- Heusler SmAu₂In: DFT (r2SCAN) interband contribution to ε2 at 3 eV 7.2, interband contribution to ε2 at 5 eV 6.5
- Zr₄Zn₂S (C2/m, No. 12): DFT (r2SCAN) interband contribution to ε2 at 0.5 eV 58, interband contribution to ε2 at 0.75 eV 33, interband contribution to ε2 at 1 eV 26, interband contribution to ε2 at 1.25 eV 25, interband contribution to ε2 at 1.5 eV 24, interband contribution to ε2 at 2 eV 16
- Ba₂YAg₃Bi₄ (P-4m2, No. 115): r²SCAN+rVV10 interband contribution to ε2 at 0.5 eV 35, interband contribution to ε2 at 0.75 eV 9.6, interband contribution to ε2 at 1 eV 8.0, interband contribution to ε2 at 1.25 eV 5.7, interband contribution to ε2 at 1.5 eV 8.0, interband contribution to ε2 at 2 eV 13
- La₂CuAu₂ (C2/m, No. 12): DFT (r2SCAN) interband contribution to ε2 at 0.5 eV 82, interband contribution to ε2 at 0.75 eV 53, interband contribution to ε2 at 1 eV 44, interband contribution to ε2 at 1.25 eV 33, interband contribution to ε2 at 1.5 eV 21, interband contribution to ε2 at 2 eV 11
- MgAgGa₃ (P2₁/m, No. 11): DFT (r2SCAN) interband contribution to ε2 at 0.5 eV 140, interband contribution to ε2 at 0.75 eV 97, interband contribution to ε2 at 1 eV 65, interband contribution to ε2 at 1.25 eV 48, interband contribution to ε2 at 1.5 eV 40, interband contribution to ε2 at 2 eV 29
- LaIrSb (P-62m, No. 189): DFT (r2SCAN) interband contribution to ε2 at 0.5 eV 32, interband contribution to ε2 at 0.75 eV 13, interband contribution to ε2 at 1 eV 12, interband contribution to ε2 at 1.25 eV 18, interband contribution to ε2 at 1.5 eV 20, interband contribution to ε2 at 2 eV 14
- Sc3Zn4Sn2 (C2/m): DFT (r2SCAN) interband contribution to ε2 at 3 eV 16, interband contribution to ε2 at 5 eV 10
- YRhBi₂ (I4/mmm, No. 139): r²SCAN+rVV10 interband contribution to ε2 at 0.5 eV 86, interband contribution to ε2 at 0.75 eV 56, interband contribution to ε2 at 1 eV 40, interband contribution to ε2 at 1.25 eV 25, interband contribution to ε2 at 1.5 eV 19, interband contribution to ε2 at 2 eV 14
- Sc₆FeGe₂ (P-62m, No. 189): DFT (r2SCAN) interband contribution to ε2 at 3 eV 11, interband contribution to ε2 at 5 eV 8.0
- Rb₃Cd₄F₁₂ (Im-3m, No. 229): DFT (r2SCAN) interband contribution to ε2 at 0.5 eV 0.88, interband contribution to ε2 at 0.75 eV 0.23, interband contribution to ε2 at 1 eV 0.09, interband contribution to ε2 at 1.25 eV 0.26, interband contribution to ε2 at 1.5 eV 0.14, interband contribution to ε2 at 2 eV 0.04
- Cu₃SeS₂ (Cmcm, No. 63): DFT (r2SCAN) interband contribution to ε2 at 3 eV 4.6, interband contribution to ε2 at 5 eV 8.1
- La₂AgAl₅ (Cmcm, No. 63): DFT (r2SCAN) interband contribution to ε2 at 0.5 eV 73, interband contribution to ε2 at 0.75 eV 54, interband contribution to ε2 at 1 eV 39, interband contribution to ε2 at 1.25 eV 34, interband contribution to ε2 at 1.5 eV 33, interband contribution to ε2 at 2 eV 27
- CaPt₂Zn₂ (I4/mmm, No. 139): DFT (r2SCAN) interband contribution to ε2 at 3 eV 7.2, interband contribution to ε2 at 5 eV 4.8
- YbSn₃ (Pm-3m, No. 221): DFT (r2SCAN) interband contribution to ε2 at 0.5 eV 146, interband contribution to ε2 at 0.75 eV 110, interband contribution to ε2 at 1 eV 92, interband contribution to ε2 at 1.25 eV 64, interband contribution to ε2 at 1.5 eV 46, interband contribution to ε2 at 2 eV 26
- ScMgPt₂Ga₄ (Amm2, No. 38): DFT (r2SCAN) interband contribution to ε2 at 3 eV 14, interband contribution to ε2 at 5 eV 7.9
- HfRh₆Zn₅ (Cmmm, No. 65): DFT (r2SCAN) interband contribution to ε2 at 3 eV 14, interband contribution to ε2 at 5 eV 8.5